BeHgSe₂ (space group I4̄2d), interstitial Se
functional: DFT-HSE06
transition level ε(2+/+) measured from the VBM: 0.51 eV
transition level ε(2+/+) measured down from the CBM: 1.35 eV
transition level ε(+/0) measured from the VBM: 0.63 eV
transition level ε(+/0) measured down from the CBM: 1.23 eV

rock-salt MgS (space group Fm-3m), Cu on Mg's site
functional: r2SCAN with HSE06 band edges
transition level ε(+/0) measured from the VBM: 0.60 eV
transition level ε(+/0) measured down from the CBM: 3.21 eV
transition level ε(0/-) measured from the VBM: 1.61 eV
transition level ε(0/-) measured down from the CBM: 2.19 eV

Cd₄MgTe₅ (space group R3m), H interstitial
functional: DD-RSH-CAM
transition level ε(+/-) measured from the VBM: 1.32 eV
transition level ε(+/-) measured down from the CBM: 0.91 eV

HgCu₂SiTeS₃ (space group Cm), La on the Hg site
functional: DD-RSH-CAM
transition level ε(+/0) measured from the VBM: 1.44 eV
transition level ε(+/0) measured down from the CBM: 0.01 eV

CdMg₂Se₃ (space group Cc), Cd on the Se site, 4a site at (0.37, 0.09, 0.12)
functional: DD-RSH-CAM
transition level ε(4+/3+) measured from the VBM: 0.47 eV
transition level ε(4+/3+) measured down from the CBM: 3.19 eV
transition level ε(3+/2+) measured from the VBM: 0.63 eV
transition level ε(3+/2+) measured down from the CBM: 3.04 eV
transition level ε(2+/+) measured from the VBM: 2.45 eV
transition level ε(2+/+) measured down from the CBM: 1.22 eV

La2WO6 (space group Pmn21), W vacancy
functional: DFT-HSE06
transition level ε(+/-) measured from the VBM: 1.59 eV
transition level ε(+/-) measured down from the CBM: 2.75 eV
transition level ε(-/2-) measured from the VBM: 1.82 eV
transition level ε(-/2-) measured down from the CBM: 2.51 eV
transition level ε(2-/4-) measured from the VBM: 2.31 eV
transition level ε(2-/4-) measured down from the CBM: 2.03 eV

vanadium(V) oxide (space group Cc), Si on the vanadium site, 4a site at (0, 0.13, 0)
functional: DFT-HSE06
transition level ε(+/0) measured from the VBM: 0.53 eV
transition level ε(+/0) measured down from the CBM: 2.45 eV
transition level ε(0/-) measured from the VBM: 0.65 eV
transition level ε(0/-) measured down from the CBM: 2.32 eV

BeCd₃Te₄ (space group I4̄2m), interstitial Be
functional: DFT-HSE06
remark: further charges may be stable
transition level ε(2+/0) measured from the VBM: 1.67 eV
transition level ε(2+/0) measured down from the CBM: 0.39 eV

Ga₂MgSiN₄ (space group I4̄2m), H interstitial
functional: r2SCAN with HSE06 band edges
transition level ε(+/-) measured from the VBM: 3.15 eV
transition level ε(+/-) measured down from the CBM: 1.04 eV

GaMg₂SbN₄ (space group Pmn2₁), Li on the Mg site
functional: DFT-HSE06
remark: further charges may be stable
transition level ε(+/0) measured from the VBM: 0.05 eV
transition level ε(+/0) measured down from the CBM: 2.59 eV
transition level ε(0/-) measured from the VBM: 0.85 eV
transition level ε(0/-) measured down from the CBM: 1.79 eV

Zr₃SiO₈ (space group I4̄2m), Al on the Zr site, 4d position, fractional coordinates 0, 0.5, 0.25
functional: r2SCAN with HSE06 band edges
transition level ε(0/-) measured from the VBM: 0.89 eV
transition level ε(0/-) measured down from the CBM: 4.76 eV

Ti₅Sr₄BaO₁₅ (space group P4/mmm), O monovacancy, 2h position, fractional coordinates 0.5, 0.5, 0.2
functional: DFT-HSE06
remark: further charges may be stable; The perfect crystal gains by a distortion that a defect or a carrier set off in another calculation, so it is probably unstable at 0 K, and these numbers are for the undistorted form
transition level ε(2+/+) measured from the VBM: 3.29 eV
transition level ε(2+/+) measured down from the CBM: 0.00 eV
transition level ε(+/0) measured from the VBM: 3.29 eV
transition level ε(+/0) measured down from the CBM: 0.00 eV

NaBS₂O₈ (space group P2/c), O monovacancy, at (x, y, z) = (0.33, 0.34, 0.81), Wyckoff 4g
functional: r2SCAN with HSE06 band edges
remark: further charges may be stable
transition level ε(2+/0) measured from the VBM: 2.05 eV
transition level ε(2+/0) measured down from the CBM: 6.20 eV

Hf3GeO8 (space group P-43m), interstitial Ge
functional: DFT-HSE06
transition level ε(-/2-) measured from the VBM: 4.21 eV
transition level ε(-/2-) measured down from the CBM: 1.89 eV

RbBSe₃ (space group P2₁/c), I on the Se site, crystallographic site 4e, x/a = 0.04, y/b = 0.69, z/c = 0.86
functional: DD-RSH-CAM
remark: further charges may be stable
transition level ε(+/-) measured from the VBM: 1.70 eV
transition level ε(+/-) measured down from the CBM: 1.58 eV

Na6CdCl8 (space group Fm-3m), Mg on Na's site
functional: DFT-HSE06
remark: further charges may be stable
transition level ε(+/-) measured from the VBM: 4.85 eV
transition level ε(+/-) measured down from the CBM: 0.75 eV

amorphous O₀.₆₆₆₇Hf₀.₁₆₆₇Si₀.₁₆₆₇, Li interstitial, mean across sites
functional: DFT-HSE06
remark: this method failed its lab check; a learned potential made the glass; the carrier often lies away from the defect
transition level ε(+/0) measured from the VBM: 5.08 eV
transition level ε(+/0) measured down from the CBM: 0.86 eV

barium hexafluorogermanate (space group R3̄m), As on the Ge site
functional: DD-RSH-CAM
transition level ε(+/-) measured from the VBM: 8.79 eV
transition level ε(+/-) measured down from the CBM: 4.09 eV

CuLaSe₂ (space group P2₁/c), H interstitial
functional: r2SCAN with HSE06 band edges
transition level ε(+/0) measured from the VBM: 0.61 eV
transition level ε(+/0) measured down from the CBM: 1.12 eV
transition level ε(0/-) measured from the VBM: 0.74 eV
transition level ε(0/-) measured down from the CBM: 0.98 eV

FrScSe₂O₈ (space group P3̄), F on the O site, Wyckoff position 2d (1/3, 2/3, 0.13)
functional: DFT-HSE06
transition level ε(+/-) measured from the VBM: 3.00 eV
transition level ε(+/-) measured down from the CBM: 3.22 eV

In₂CdGeAs₄ (space group I4̄2m), H interstitial
functional: DFT-HSE06
transition level ε(+/0) measured from the VBM: 0.47 eV
transition level ε(+/0) measured down from the CBM: 0.00 eV

scheelite-type yttrium orthovanadate, interstitial vanadium
functional: DFT-HSE06
remark: further charges may be stable
transition level ε(5+/4+) measured from the VBM: 0.48 eV
transition level ε(5+/4+) measured down from the CBM: 3.92 eV
transition level ε(4+/3+) measured from the VBM: 0.97 eV
transition level ε(4+/3+) measured down from the CBM: 3.43 eV
transition level ε(3+/2+) measured from the VBM: 1.96 eV
transition level ε(3+/2+) measured down from the CBM: 2.43 eV

SrCaTeSe (space group R3m), Dy on Ca's site
functional: DFT-HSE06
remark: 4f levels left out
transition level ε(+/0) measured from the VBM: 2.37 eV
transition level ε(+/0) measured down from the CBM: 0.04 eV

YScO3 (space group Pnma), interstitial Y
functional: r2SCAN with HSE06 band edges
transition level ε(3+/2+) measured from the VBM: 4.20 eV
transition level ε(3+/2+) measured down from the CBM: 2.13 eV
transition level ε(2+/+) measured from the VBM: 4.56 eV
transition level ε(2+/+) measured down from the CBM: 1.77 eV